DFT results

Calculations on Sr4Sn3O10 [I4/mmm] with PBEsol yield a m_h* (harmonic average over directions) of 1.213 m_0. With AM05, we obtain for Rb2PbBr2I2 [I4/mmm] a m_h* (harmonic average over directions) of 0.333 m_0.